Computed values

Sr₂Mg₃Au₆ (R3̄c, No. 167) by DFT-r2SCAN → volume-normalized absorption cross section of a small nanosphere in water (400–700 nm) 24 μm²/μm³, volume-normalized absorption cross section of a small nanosphere in water (700–1350 nm) 5.4 μm²/μm³
ScZr₂NbFe₈ (R3m, No. 160), u: 6.2, double counting: fixed, bands: r2scan, kelvin: 600 by r2SCAN+DMFT at 600 K with U = 6.2 eV and a fixed double counting, paramagnetic → charge gap of the paramagnetic DMFT solution 0.0 eV, largest persistent on-site moment along one axis in the paramagnetic DMFT solution 0.80 Bohr magnetons, largest unscreened (instantaneous) local moment along one axis within DMFT 1.97 Bohr magnetons
YCuO₃ (Pbcm, No. 57) by MACE-MPA-0 (machine-learned potential) (remark: without LO-TO splitting) → highest-frequency Γ mode without LO–TO splitting 623 cm⁻¹
Hf₃Pd₇ (C2/m, No. 12) by DFT-r2SCAN → density of states at the Fermi energy including spin-orbit interaction 0.49 per eV per atom
HfTa₂SnSe₈ (P2/m, No. 10), neutral vacant Ta site, 36 atoms per supercell by HISS → density of states N(E) averaged over approximately E_F ± 0.4 eV 0.107 states/eV per atom
Na3Sr3GaAs4 (P63mc) by r2SCAN+rVV10 → electron eff. mass (ab plane) 0.21 m_0, electron effective mass along c 0.25 m_0
SrPd₄Ag (F4̄3m, No. 216) by DFT-r2SCAN → shear modulus 33.6 GPa, E-modulus 91.3 GPa, Poisson ratio 0.36, ρ 9.32 g cm⁻³, bulk modulus −V(∂P/∂V) 108 GPa, A^U 0.09
CaCo₃Ga₂ (P6/mmm, No. 191) by DFT-r2SCAN → absorptive part of the interband relative permittivity at 0.5 eV 42, absorptive part of the interband relative permittivity at 0.75 eV 44, absorptive part of the interband relative permittivity at 1 eV 38, absorptive part of the interband relative permittivity at 1.25 eV 28, absorptive part of the interband relative permittivity at 1.5 eV 25, absorptive part of the interband relative permittivity at 2 eV 18
Li2ZnGeS2Se2 (C2) by DFT-HSE06 (remark: doubtful) → hole effective mass (harmonic mean over directions) 0.604 m_0
RbEuP₄O₁₂ (P2₁/c, No. 14) by DFT-r2SCAN → V_zz(Rb) -3.44 ×10²¹ V/m², asymmetry parameter of the electric field gradient at Rb 0.54, size of the Rb NMR quadrupolar coupling C_Q 11.1 MHz, highest NQR transition frequency for Rb 5.81 MHz
Sc₂NS (R3̄m, No. 166) by DFT (LDA) → volume per atom 13.5 Å^3/atom
Ca₂AgO₆I (R3, No. 146), uniaxially strained by +4.5% along [11̄00] by DFT-PBEsol → volume per atom 14.4 Å^3/atom
Rb2TeI6 (Fm-3m) by DFT (LDA) → formation energy -0.76 eV per atom
GaAlN₂ (Pmmn, No. 59), (100) in-plane biaxial strain of -3%, no out-of-plane cell relaxation by evGW0@PBEsol → theoretical smallest valence-to-conduction band gap at the same k-point 4.161 eV
corundum-type Mg4Ta2O9 (P-3c1) by DFT-r2SCAN → magnetic moment per atom 0.00 μ_B/atom
indium(III) selenide (Imm2, No. 44), T/K = 300 by r2SCAN+rVV10 → median group velocity of heat-carrying phonons along the direction of lowest thermal conductivity 1.1 km/s, median lifetime of heat-carrying phonons along the direction of lowest thermal conductivity 16 ps